Crystal, Space group, Case, Functional, Remark, Result
YAlTeO₆, "P3̄1c, No. 163", O vacancy defect, r2SCAN with HSE06 band edges, further charges may be stable, number of unpaired spins in charge state +2 0.00; number of unpaired spins in charge state +1 1; number of unpaired spins in charge state 0 0.00
InAlP₂, "I4̄2d, No. 122", P self-interstitial, r2SCAN with HSE06 band edges, further charges may be stable, number of unpaired spins in charge state +3 0.00; number of unpaired spins in charge state +1 0.00; number of unpaired spins in charge state 0 1; number of unpaired spins in charge state -1 0.00
Sr₄BiI₅, "C2/m, No. 12", "Sr-site Fe, Wyckoff site 4i, x = 0.5, y = 0, z = 0.76", r2SCAN+rVV10 with HSE06 band edges, -, number of unpaired spins in charge state 0 4; number of unpaired spins in charge state -1 3
Sr2GaTaO6, I4/m, Cr on Ta's site, r2SCAN with HSE06 band edges, -, number of unpaired spins in charge state +1 0.00; number of unpaired spins in charge state 0 1; number of unpaired spins in charge state -1 2; number of unpaired spins in charge state -2 3
kesterite Cu2ZnGeS4, I-4, Sb on Ge's site, r2SCAN with HSE06 band edges, -, number of unpaired spins in charge state +1 0.00; number of unpaired spins in charge state 0 1; number of unpaired spins in charge state -1 0.00
orthorhombic lanthanum yttriate, "Pnma, No. 62", Y vacancy defect, r2SCAN with HSE06 band edges, -, number of unpaired spins in charge state +3 0.00; number of unpaired spins in charge state +2 1; number of unpaired spins in charge state +1 0.00; number of unpaired spins in charge state -3 0.00
wurtzite gallium mononitride, -, Ga-site Ni, r2SCAN with HSE06 band edges, further charges may be stable, number of unpaired spins in charge state 0 3; number of unpaired spins in charge state -1 2
Sr₅Ga₆O₁₄, "P2₁/c, No. 14", "Sr-site Li, reduced coordinates (0.16, 0.09, 0.47), position 4e", r2SCAN with HSE06 band edges, further charges may be stable, number of unpaired spins in charge state 0 1; number of unpaired spins in charge state -1 0.00
CaPdP₂O₇, "Imma, No. 74", Pd antisite on the Ca site, r2SCAN with HSE06 band edges, further charges may be stable, number of unpaired spins in charge state 0 2; number of unpaired spins in charge state -1 1
2H-molybdenum(IV) selenide, "P6₃/mmc, No. 194", Mo antisite on the Se site, r2SCAN+rVV10 with HSE06 band edges, "The perfect crystal gains by a distortion that a defect or a carrier set off in another calculation, so it is probably unstable at 0 K, and these numbers are for the undistorted form", number of unpaired spins in charge state +1 1; number of unpaired spins in charge state 0 2; number of unpaired spins in charge state -1 3
Ru3Al2Si3, P-1, "V on Ru's site, site 2i at 0.04 0.29 0.42", r2SCAN with HSE06 band edges, further charges may be stable, number of unpaired spins in charge state -2 1; number of unpaired spins in charge state -3 0.00
CsTaB₂O₆, "Pmn2₁, No. 31", B-site Si, r2SCAN with HSE06 band edges, -, number of unpaired spins in charge state +1 0.00; number of unpaired spins in charge state 0 1; number of unpaired spins in charge state -1 0.00